{"formula": "YWN3", "sg": "Ama2, No. 40", "case": "valence-band holes", "xc": "HSE06+SOC", "maximum PF/τ at 300 K [×10¹⁰ W/(m K² s)]": 29, "maximum PF/τ at 600 K [×10¹⁰ W/(m K² s)]": 46, "maximum PF/τ at 900 K [×10¹⁰ W/(m K² s)]": 50}
{"formula": "film of MgRh2O4(110) (Fd-3m) on HfO2(100) (P42/nmc)", "xc": "r2SCAN+rVV10", "interface separation energy [J/m²]": 2.33, "smallest cross-interface atomic separation [Å]": 1.96, "interface dipole (ID) [eV]": 0.78}
{"formula": "Ca2PaP3", "sg": "C2/m, No. 12", "xc": "HSE06", "theoretical minimum vertical gap between the valence and conduction bands [eV]": 1.64, "theoretical band gap including spin-orbit coupling [eV]": 1.43, "theoretical min. direct gap (incl. SOC) [eV]": 1.61}
{"formula": "monoclinic InSe", "case": "V_In center", "xc": "r2SCAN+rVV10 with HSE06 band edges", "remark": "further charges may be stable", "ZPL energy for electron capture by the -1 charge state [eV]": 0.95, "Franck–Condon shift for electron capture at charge -1 [eV]": 0.62, "mean phonon energy ħω for electron capture at q = -1 [meV]": 15, "lower limit on the Huang–Rhys factor for electron capture by a center of charge -1": 41.3, "classical activation energy for non-radiative electron capture by a centre of charge -1 [eV]": 0.04}
{"formula": "GaNpSn2Br8", "sg": "P2/m, No. 10", "xc": "r2SCAN+U", "Np spin moment magnitude (with SOC) [μ_B]": 3.65, "net spin magnetisation including spin-orbit coupling [μB per formula unit]": 3.88}
{"formula": "RbNpNbO6", "sg": "Imma, No. 74", "xc": "r2SCAN", "nearest-neighbour bond length d(Nb–O) [Å]": 1.95, "nearest-neighbour bond length d(Np–O) [Å]": 2.04, "nearest-neighbour bond length d(Rb–O) [Å]": 3.23}
{"formula": "Zr4C3", "sg": "C2/m", "xc": "r2SCAN", "N(EF) [per eV per atom]": 0.26}
{"formula": "HgCd2Te2Se", "sg": "Cmc21, No. 36", "xc": "r2SCAN+rVV10", "specific isochoric heat capacity cv at T = 298 K [kJ/(kg K)]": 0.192}
{"formula": "Sr2AlVO5", "sg": "Ima2, No. 46", "xc": "r2SCAN+U", "nearest-neighbour bond length d(Al–O) [Å]": 1.75, "nearest-neighbour bond length d(V–O) [Å]": 1.99, "nearest-neighbour bond length d(Sr–O) [Å]": 2.46}
{"formula": "CoRh3", "sg": "Pm-3m", "xc": "r2SCAN", "volume-normalised absorption cross-section of a small spherical particle in water over 400–700 nm [μm²/μm³]": 8.0, "volume-normalised absorption cross-section of a small spherical particle in water over 700–1350 nm [μm²/μm³]": 1.9}
{"formula": "CdTe(100) (F-43m)/ZnSb2O6(100) (P42/mnm) heterojunction", "xc": "r2SCAN+rVV10 with HSE06 band edges", "VBO (CdTe − ZnSb2O6) [eV]": 2.44, "CBO (CdTe − ZnSb2O6) [eV]": 0.92}
{"formula": "ordered K0.5Na0.5AgC2N2", "sg": "P2/m, No. 10", "case": "at 2 GPa", "xc": "r2SCAN", "wavenumber of the lowest-lying optical phonon at the Brillouin zone centre (negative if imaginary) [cm-1]": 29.55}
{"formula": "EuAsO2Cl", "sg": "P21/m", "xc": "r2SCAN", "spacing between the uppermost valence band and the next one of like spin [eV]": 0.00}
{"formula": "LiBa2AlSi2", "sg": "Ibam, No. 72", "xc": "r2SCAN", "silicon electric field gradient (Vzz) [×10²¹ V/m²]": -1.44, "Si quadrupolar asymmetry parameter ηQ": 0.65}
{"formula": "film of TbMg(100) (Pm-3m) on ZrSi(010) (Cmcm), lattice match 2", "xc": "r2SCAN+rVV10", "interface separation energy [J/m²]": 2.50, "smallest cross-interface atomic separation [Å]": 2.82, "work function difference (TbMg minus ZrSi) [eV]": -1.64}
{"formula": "LiSbS", "sg": "P21/m, No. 11", "xc": "r2SCAN", "V/N [Å³/atom]": 23.5}
{"formula": "Sr4IrO6", "sg": "R-3c, No. 167", "case": "(01-12) surface, outermost layer half a layer of Sr, subsurface O, from the bulk band edges", "xc": "r2SCAN", "remark": "The ionisation energy lies outside the usual range, so it may be wrong", "CBM depth below vacuum [eV]": 0.94}
{"formula": "CuInGeSe4", "sg": "I-4, No. 82", "case": "Mg_Cu center, in the growth that favours it most", "xc": "r2SCAN+rVV10 with HSE06 band edges", "formation energy E_f of the defect with charge +1 for a Fermi level at the top of the valence band [eV]": -0.17, "formation energy E_f of the defect with charge 0 for a Fermi level at the top of the valence band [eV]": 1.42, "formation energy E_f of the defect with charge -1 for a Fermi level at the top of the valence band [eV]": 2.71}
{"formula": "HgBeTe2", "sg": "Cm, No. 8", "xc": "HSE06+SOC", "900 K thermoelectric power (TEP) without doping [μV K⁻¹]": -119}
{"formula": "BOS", "sg": "P1, No. 1", "case": "(01-1) surface, outermost layer 2 S, subsurface 2 B, from the bulk band edges", "xc": "HSE06", "valence band maximum below the vacuum level [eV]": 6.12}
{"formula": "Au4InBi", "sg": "F-43m", "xc": "HSE06", "theoretical bandgap energy [eV]": 0.00}
{"formula": "trigonal YOF", "case": "neutral V_F center, F-rich", "xc": "r2SCAN", "defect formation enthalpy ΔHf [eV]": 6.78}
{"formula": "ordered BeCu2Si0.5Ge0.5Se4", "sg": "Imm2, No. 44", "xc": "optPBE-vdW", "V/N [Å³/atom]": 21.1}
{"formula": "K2PbTh2Te6", "sg": "C2/m, No. 12", "xc": "HSE06", "theoretical minimum vertical gap between the valence and conduction bands [eV]": 2.61, "theoretical band gap including spin-orbit coupling [eV]": 2.29, "theoretical min. direct gap (incl. SOC) [eV]": 2.48}
{"formula": "Sr6CaHf(BO3)6", "sg": "R-3, No. 148", "case": "Li_Sr center, in the growth that favours it most", "xc": "r2SCAN with HSE06 band edges", "remark": "further charges may be stable", "formation energy E_f of the defect with charge 0 for a Fermi level at the top of the valence band [eV]": 1.62, "formation energy E_f of the defect with charge -1 for a Fermi level at the top of the valence band [eV]": 3.28}
{"formula": "Rb2Au3In", "sg": "Pmma, No. 51", "xc": "r2SCAN", "magnetization M [μB/atom]": 0.00}
{"formula": "Ag3Ga3SiSe8", "sg": "P-4, No. 81", "case": "valence-band holes", "xc": "HSE06+SOC", "S (600 K, doping 1e+18 cm⁻³) [μV K⁻¹]": 680, "S (600 K, doping 1e+19 cm⁻³) [μV K⁻¹]": 482, "S (600 K, doping 1e+20 cm⁻³) [μV K⁻¹]": 286, "S (600 K, doping 1e+21 cm⁻³) [μV K⁻¹]": 102}
{"formula": "Ti3Pd4Zn2", "sg": "C2/m, No. 12", "xc": "r2SCAN", "NN Zn–Zn separation [Å]": 2.58, "nearest-neighbour bond length d(Ti–Pd) [Å]": 2.61, "nearest-neighbour bond length d(Pd–Zn) [Å]": 2.62}
{"formula": "In2SiS3", "sg": "P-1, No. 2", "case": "valence-band holes", "xc": "HSE06+SOC", "S (600 K, doping 1e+18 cm⁻³) [μV K⁻¹]": 632, "S (600 K, doping 1e+19 cm⁻³) [μV K⁻¹]": 435, "S (600 K, doping 1e+20 cm⁻³) [μV K⁻¹]": 244, "S (600 K, doping 1e+21 cm⁻³) [μV K⁻¹]": 84}
{"formula": "MnPa2MoO8", "sg": "I-4m2, No. 119", "xc": "r2SCAN+U", "m(Mn) [μ_B]": 4.38, "m(Mo) [μ_B]": -1.31}
{"formula": "CsAuS3", "sg": "C2/c, No. 15", "xc": "r2SCAN+rVV10", "formation enthalpy [eV atom⁻¹]": -0.58}
{"formula": "film of Pd(110) (Fm-3m) on YF3(010) (Pnma)", "xc": "r2SCAN+rVV10", "remark": "this method failed a lab check: work of separation", "interface separation energy [J/m²]": 0.53}